RbYP2O6 [P-31c] was studied in r²SCAN, where its unit-cell volume (Z = 2) equals 314.4 Å³ and its volume per atom equals 15.72 Å³. Within r²SCAN, Sr2PtO4 [I41/acd] is found to have a cell volume (56 atoms) of 786.2 Å³ and a volume per atom of 14.04 Å³.